{"formula": "Sr2Fe2OSe2F2", "sg": "I4/mmm", "case": "spins alternating (101) planes", "xc": "DFT (PBEsol)", "volume [Å³ per atom]": 16.3}
{"formula": "Y2WO6", "sg": "P212121, no. 19", "case": "O vacancy defect, Wyckoff position 4a at (0.08, 0.84, 0.03), chemical potentials most favourable to the defect", "xc": "r2SCAN with HSE06 band edges", "remark": "further charges may be stable", "formation energy with Fermi level at valence band top (charge +2) [eV]": -5.30, "formation energy with Fermi level at valence band top (charge +1) [eV]": -1.34, "formation energy with Fermi level at valence band top (charge 0) [eV]": 2.63}